hybrid DFT (HSE06) predicts that Y₆Sb₃Te₂Se in No. 12 has a conventional cell volume of 680.6 Å³ and a number of atoms in the cell of 24.

vdW-DF2 gives SrAu₂Ga in No. 166 (remark: doubtful: it relaxed to a cell whose proportions differ from the given one's by over 8%) a unit-cell volume (hexagonal axes) of 327.8 Å³, a number of atoms in the cell of 12 and a volume per atom of 27.32 Å³.

r2SCAN+rVV10 predicts that RbLuMg₃Se₅ in No. 186 has a cell volume V of 547.2 Å³ and a number of formula units Z of 2.

r2SCAN+rVV10 predicts that Sr₅BiS₂F₉ in No. 99 has a cell volume of 302.6 Å³ and a number of atoms in the cell of 17.

DFT (r2SCAN) predicts that LaMg₃P₃ in No. 194 has a unit cell volume of 330.1 Å³, a number of formula units Z of 2 and a volume per atom of 23.58 Å³.

DFT-PBE gives BaAu₂ in No. 191 a cell volume V (Z = 1) of 87.30 Å³.

MACE-MPA-0 (machine-learned potential) gives Ag₂HgSnS₂TeSe in No. 1 a volume of the conventional unit cell (8 atoms) of 228.6 Å³.

DFT-PBEsol predicts that Ti₃Sn in No. 139 has a unit cell volume (8 atoms) of 139.6 Å³.

hybrid DFT (HSE06) predicts that Pb₄Mg₂Se₅Te in No. 164 has a unit-cell volume of 327.8 Å³ and a number of atoms in the cell of 12.

DFT-PBE gives ZnSiCl₆ in No. 148 a unit cell volume (hexagonal axes, 24 atoms) of 516.1 Å³.

DFT (r2SCAN) gives Na4Zn3V3O12Cl in R3c a volume of the unit cell (hexagonal axes) of 2103 Å³ and a number of formula units Z of 6.

DFT (r2SCAN) gives Mo₁₂Co₃Ir in No. 202 a volume of the conventional unit cell (Z = 4) of 944.0 Å³.

MACE-MPA-0 (machine-learned potential) gives Ba₂TlNbO₆ in No. 148 a volume of the conventional unit cell (hexagonal axes) of 470.5 Å³, a number of formula units Z of 3 and a volume per atom of 15.68 Å³.

DFT-PBE gives Mg10Al3In in Cm a conventional cell volume (28 atoms) of 614.7 Å³.

r2SCAN+U gives Li2Cu3(SeO3)2(SeO4)2 in C2/c a cell volume (Z = 4) of 1177 Å³.

vdW-DF predicts that BaPdNiAs₂ in No. 119 has a cell volume (10 atoms) of 230.1 Å³.

TM gives Ca2Pd3As in R-3m a conventional cell volume (hexagonal axes, 18 atoms) of 332.9 Å³.

SG4 predicts that Al₅As₂Sb₃ in No. 160 has a cell volume V (hexagonal axes) of 794.3 Å³ and a number of formula units Z of 3.

vdW-DF3-opt2 predicts that Pd₆MgIn in No. 65 has a cell volume V of 250.8 Å³ and a number of atoms in the cell of 16.

DFT (r2SCAN) gives BaPtZn in Cmcm a unit cell volume of 312.6 Å³ and a number of formula units Z of 4.

WC predicts that Cd₃HgS₄ in No. 215 has a unit cell volume of 199.1 Å³ and a number of atoms in the cell of 8.

DFT (r2SCAN) predicts that RbCrSe₂ in No. 166 has a unit cell volume (hexagonal axes, 12 atoms) of 298.0 Å³.

DFT (r2SCAN) gives Gd2Ni7 in R-3m a cell volume (hexagonal axes, 54 atoms) of 751.1 Å³.

DFT (r2SCAN) gives ScGe₂SbSe₅ in No. 8 a volume of the unit cell of 457.0 Å³, a number of formula units Z of 2 and a volume per atom of 25.39 Å³.

DFT-PBEsol predicts that Ge₃P₄ in No. 159 has a cell volume V of 595.4 Å³, a number of atoms in the cell of 28 and a volume per atom of 21.27 Å³.

DFT-PBE gives Ga₂CS in No. 160 a unit cell volume (hexagonal axes) of 202.6 Å³, a number of formula units Z of 3 and a volume per atom of 16.89 Å³.

DFT (r2SCAN) predicts that Tl2CoF6 in F-43m has a unit cell volume of 593.6 Å³ and a number of atoms in the cell of 36.

DFT (r2SCAN) gives Bi₆UO₁₂ in No. 148 a conventional cell volume (hexagonal axes, 57 atoms) of 936.5 Å³ and a volume per atom of 16.43 Å³.

DFT (r2SCAN) predicts that Hf₂Mo₂C₃ in No. 12 has a unit cell volume of 178.1 Å³ and a number of formula units Z of 2.

GFN1-xTB (tight binding) predicts that GeSi₃C₄ in No. 115 has a volume of the conventional unit cell of 92.10 Å³, a number of atoms in the cell of 8 and a volume per atom of 11.51 Å³.

r2SCAN+U gives BiFe3O6 in R3 a cell volume V (hexagonal axes) of 340.8 Å³ and a number of formula units Z of 3.

PBE0 predicts that claudetite I (As₂O₃) has a cell volume V of 364.0 Å³ and a number of formula units Z of 4.